Calculated properties

At the r2SCAN+rVV10 level, HfSiOx glass (Hf:Si = 58:42) (remark: a learned potential made the glass) shows a mass per unit volume of 6.28 g/cm3.